Computed values

crystal & symmetry & theory & remark & result \\
\hline
CaSn2S3 & I4/mmm, #139 & r2SCAN meta-GGA & has imaginary modes & high-frequency dielectric constant 18.1; n 4.25; double refraction 1.210; reflectance in the transparent region below the gap 0.384; electronic polarizability 29.5 Å³ per formula unit; ωLO,max 275 1/cm \\
RbLaSi2Te2O12 & P-3 & G0W0@r²SCAN & - & theoretical Eg^QP (G₀W₀) 6.58 eV \\
Tl3AgCr4O14 & C2/c & r2SCAN meta-GGA & - & electron m* at 2° relative to the a axis 4.6 m₀; electron effective mass along b 17 m₀; me* (2° from c*) 32 m₀ \\
Ag5Al4 & C2/m, #12 & r2SCAN meta-GGA & - & distance between the nearest silver and aluminum atoms 2.72 Å \\
HgCdTe2 & Cm, #8 & r²SCAN and r²SCAN+rVV10 & - & high-frequency dielectric constant 10.7; ε_ion 5.51; n 3.27; double refraction 0.047; reflectance in the transparent region below the gap 0.283; electronic polarizability 25.3 Å³ per formula unit \\
TlAgScCl6 & C2, #5 & HSE06 hybrid DFT & - & theoretical minimum direct energy gap 1.18 eV; theoretical electronic band gap Eg with SOC included 1.10 eV \\
Hf4PdCu & Cmmm, #65 & MACE-MPA-0 (machine-learned potential) & - & ΔHf -0.3 eV per atom \\
RbIn3 & P4/mmm, #123 & r2SCAN meta-GGA & - & incompressibility 18 GPa \\
BaLa4Cu4FeO13 & P4/m, #83 & r2SCAN meta-GGA & - & MFP below which phonons contribute 50% of κ_lat at 300 K (r²SCAN, BTE) 12.9 nm; 4-phonon to total scattering rate ratio for heat-carrying modes (phonon BTE, r2SCAN, 300 K) 6.4 % \\
Zn2V3O8 & R-3m, #166 & r²SCAN+U & - & mean atoms-in-molecules (AIM) charge on Zn 1.37 e; mean atoms-in-molecules (AIM) charge on V 2.21 e; mean atoms-in-molecules (AIM) charge on O -1.17 e \\
Ba2La2MgTi3O12 & R-3m, #166 & r2SCAN meta-GGA & - & average Bader volume of Ba 20.4 Å3; average Bader volume of La 18.0 Å3; average Bader volume of Mg 4.2 Å3; average Bader volume of Ti 6.7 Å3; average Bader volume of O 12.3 Å3 \\
K2CdBr3Cl & Cm, #8 & PET-OMAD-S (machine-learned potential) & - & polycrystalline shear wave velocity 1.484 km/s; Debye temperature from elastic constants 157.5 K \\